DFT results

| compound | space group | case | functional | remark | result |
|---|---|---|---|---|---|
| Sc2MgZr | R3m | - | DFT (r2SCAN) | - | scandium 3d density of states at the Fermi energy per eV per scandium atom 0.86; zirconium 4d density of states at the Fermi energy per eV per zirconium atom 0.77 |
| Y2Cu(SO4)2(TeO3)2 | P-1 | neutral vacancy on the Te sublattice, μ_Te at the Te-rich limit | DFT (r2SCAN) | - | unrelaxed formation energy E_f 9.13 eV; ΔM_tot 0.0 Bohr magnetons |
| MgNiP2O7 | P-1 | - | r2SCAN+U | - | formation energy relative to the convex hull 4 meV atom⁻¹; ρ 3.59 g/cm^3 |
| Sn3Ge7Si2 | Cm | biaxial ε∥ = -1%, (010) plane | DFT (r2SCAN) | - | volume 24.7 A^3/atom |
| Ca3Sn5 | Cmcm | - | anisotropic Eliashberg theory in r2SCAN | - | anisotropic Eliashberg Tc (r2SCAN) 0.9 K |
| AgCuAl2Se4 | I-42m | Al on the Cu site, at the defect's most favorable μ limit | r2SCAN with HSE06 band edges | further charges may be stable | energy of formation for net charge +2 with the electron chemical potential at the VBM -0.43 eV; energy of formation for net charge 0 with the electron chemical potential at the VBM 2.39 eV |
| ordered MnCoGe0.25Si0.75 | Pm | - | DFT (r2SCAN) | - | electric field gradient Vzz at Ge 6.71 ×10²¹ V/m²; electric field gradient asymmetry η at the germanium nucleus 0.26; Ge quadrupolar coupling constant CQ (absolute value) 31.8 MHz; highest Ge NQR frequency 5.28 MHz |
| hexagonal gallium sesquisulfide | - | Ga on the S site, 6a position with (x, y, z) = (0.0, 0.35, 0.87) | r2SCAN with HSE06 band edges | further charges may be stable | (3+/2+) CTL above the VBM 0.94 eV; (3+/2+) CTL below the CBM 1.99 eV; (2+/1+) CTL above the VBM 1.08 eV; (2+/1+) CTL below the CBM 1.84 eV; (1+/1-) CTL above the VBM 1.47 eV; (1+/1-) CTL below the CBM 1.46 eV |
| La2Pt3Ag3 | Amm2 | biaxially strained by +3.6% in the (001) plane, cell otherwise fixed | DFT (r2SCAN) | - | average nearest-neighbor distance ⟨dNN⟩ 2.903 angstrom; shortest Ag nearest-neighbour distance 2.854 angstrom; longest Ag bond length in the first coordination shell 3.624 angstrom |
| CsLaTe4 | P4/nbm | - | r2SCAN+rVV10 | - | Cs 5p orbital occupancy per atom 6.0; centre of gravity of the occupied Cs 5p states with respect to the top of the valence band -9.01 eV; La 5d orbital occupancy per atom 1.9; La 4f orbital occupancy per atom 0.2; centre of gravity of the occupied La 4f states with respect to the top of the valence band -1.59 eV; Te 5s orbital occupancy per atom 1.8 |
| (NH4)2TeBr6 | Fm-3m | - | r2SCAN+rVV10 | - | me* 0.37 m0 |
| ScPt6Al | P4/mmm | neutral B interstitial, 32-atom cell, from the pure elements | DFT (r2SCAN) | - | energy of formation -0.22 eV |
| Sc3Ni2Ga9 | Immm | (123) surface, no spin | DFT (r2SCAN) | - | work function 4.32 eV |
| RbHoGeS3 | P21/m | - | r2SCAN+rVV10 | 4f levels left out | calculated minimum direct energy gap 1.46 eV |
| half-Heusler hafnium nickel tin | F-43m | vacancy on the Hf sublattice, at the defect's most favorable μ limit | r2SCAN with HSE06 band edges | further charges may be stable | energy of formation for net charge 0 with the electron chemical potential at the VBM 3.23 eV; energy of formation for net charge -1 with the electron chemical potential at the VBM 3.30 eV; energy of formation for net charge -2 with the electron chemical potential at the VBM 3.73 eV |
| K5InMo4O16 | C2/c | - | DFT (r2SCAN) | - | hole effective mass at 8° from the c axis 24 m0 |
| FeVSbO6 | P42nm | - | r2SCAN+U | - | incompressibility 226 GPa |
| scheelite-type PbWO4 | I41/a | - | the study of doping limits (r2SCAN, against HSE06's band edges) | - | p-type doping limit above the VBM 1.12 eV |
| Y2PtCu | Pmc21 | - | DFT (r2SCAN) | metallic, and in good metals electrons carry most of the heat | bulk/shear modulus ratio 3.03; longitudinal acoustic velocity 3.99 km s⁻¹; transverse elastic wave velocity vt 1.91 km s⁻¹; average sound velocity 2.15 km s⁻¹; Debye temperature 229 K; amorphous limit of the lattice thermal conductivity 0.56 W/m·K |
| Sr2TeH2(100) | I4/mmm | 6.2 Å thick | r2SCAN+D3(BJ)-ATM+SOC | doubtful: it includes the strain energy of another functional's geometry | specific surface energy 1.11 J/m2 |
| Bi2SeS2 | R-3m | - | hybrid DFT (HSE06) | - | calculated bandgap 1.41 eV |
| Ti2MnPd9 | P4/mmm | - | DFT (r2SCAN) | - | incompressibility 181 GPa |
| CaLa2SnC | P4/mmm | - | DFT (r2SCAN) | - | volume 27.4 A^3/atom |
| BGa3Al4N8 | P3m1 | - | DFT (PBEsol) | - | transverse elastic wave velocity in the polycrystal 4.016 km s⁻¹; ΘD (elastic) 617.8 K |